Simulation summary

crystal; space group; functional; conventional cell volume (hexagonal axes, Z = 3) [Å³]
LiIrS2; R-3m; r2SCAN meta-GGA; 193.3